Calculated properties

Crystal & Space group & Theory & Result \\
\hline
tetragonal Ba2CuUO6 & I4/m & HSE & sizes of the largest moments within atomic spheres (Cu) 0.74 μB \\
orthorhombic CsBiCdTe3 & Cmcm & r²SCAN+rVV10 & field gradient Vzz (Cs) 3.17 ×10²¹ V/m²; field gradient's asymmetry (Cs) 0.28; quadrupole coupling size (Cs) 0.263 MHz; highest NQR line (Cs) 0.056 MHz; field gradient Vzz (Bi) 17.0 ×10²¹ V/m²; field gradient's asymmetry (Bi) 0.12 \\